At the r2SCAN meta-GGA level, MnNi12Ge3 (P4/mmm) shows an electronic DOS at the Fermi energy of 0.61 per eV per atom.
According to r2SCAN meta-GGA, Rh5Hf4Mg (P4/mmm) has an electronic DOS at the Fermi energy of 0.60 per eV per atom.
According to r2SCAN meta-GGA, Au5AgMg3 (P63/mcm) has an electronic DOS at the Fermi energy of 0.31 per eV per atom.
According to r2SCAN meta-GGA, Al10Mg7 (R-3m) has an electronic DOS at the Fermi energy of 0.36 per eV per atom.
According to r2SCAN meta-GGA, Pd4RhFe4 (I4/mmm) has an electronic DOS at the Fermi energy of 0.52 per eV per atom.
At the r2SCAN meta-GGA level, BaAu2Al (Pnma) shows an electronic DOS at the Fermi energy of 0.44 per eV per atom.
According to r²SCAN+U, AlCo3O6 (C2/m) has an electronic DOS at the Fermi energy of 0.13 per eV per atom.
According to r2SCAN meta-GGA, Al2RhSr2 (R-3m) has an electronic DOS at the Fermi energy of 0.39 per eV per atom.